First-principles data

Sc4InN5 in C2/m by PET-MAD-S 1.6 (machine-learned potential) → unit cell volume 231.2 Å³, number of atoms in the cell 20, volume per atom 11.56 Å³
Nb2MoIn9 in Fmmm by PET-OMat-S (machine-learned potential) → conventional cell volume 1018 Å³, number of atoms in the cell 48
TiRuRhGe in F-43m by r²SCAN → conventional cell volume (Z = 4) 225.3 Å³
Tl2Sr2(CO3)3 in I213 by r²SCAN → volume of the unit cell (64 atoms) 944.6 Å³
Ag8InGaSn2Sb4 in Fmm2 by GGA-PBEsol → conventional cell volume 1328 Å³, number of formula units Z 4
Cs2LiRhF6 in Fm-3m by optB88-vdW → unit cell volume 627.1 Å³, number of formula units Z 4
WSi in Pm-3m by GGA-PBEsol → volume of the unit cell 27.84 Å³, number of atoms in the cell 2
CaMgF4 in Cmc2_1 by PBE+D3 → conventional cell volume (Z = 4) 308.4 Å³
Nb5GaGe2 in I4/mcm by r²SCAN → unit cell volume 534.1 Å³, number of formula units Z 4
scheelite-type BaMoO4 by HSE → conventional cell volume (24 atoms) 404.4 Å³
Cs2RbInF4 in P2/m by r²SCAN → cell volume V 194.1 Å³, number of atoms in the cell 8
VTa2Nb2 in C2/m by LDA → conventional cell volume 163.5 Å³, number of formula units Z 2